Calculated properties

We ran r2SCAN on BiScBa₂O₆ (R3̄) (remark: doubtful) and found that its unit cell volume (hexagonal axes) is 441.9 Å³ and its number of formula units Z is 3.

We ran PET-OMAD-S (machine-learned potential) on CuScAs₂ (P4/nmm) and found that its unit-cell volume (Z = 2) is 130.9 Å³.

When 2H-TaLiSe₂ is calculated with r2SCAN, the unit cell volume is 145.0 Å³ and the number of formula units Z is 2.

We ran PBE+D3(BJ) on SmSI-type HfNCl and found that its unit cell volume (hexagonal axes, Z = 6) is 306.1 Å³ and its volume per atom is 17.00 Å³.

We ran r2SCAN on cubic Sc₂O₃ (Ia3̄) and found that its conventional cell volume (Z = 16) is 951.2 Å³.

We ran PET-MAD-S 1.6+D3(BJ) (machine-learned potential) on AgLiSb2F12 (R-3m) and found that its cell volume V (hexagonal axes, Z = 3) is 813.5 Å³ and its volume per atom is 16.95 Å³.

We ran SCAN+rVV10 on Cs3InF6 (Fm-3m) and found that its cell volume (Z = 4) is 895.8 Å³.

When C40 NbSi₂ is calculated with r2SCAN+rVV10, the cell volume V (9 atoms) is 130.4 Å³.